Sr-Ca-Mg-In compound SrCaMg2In2 in #164 by r²SCAN -> interband ε2 (3 eV) 11, interband ε2 (5 eV) 3.5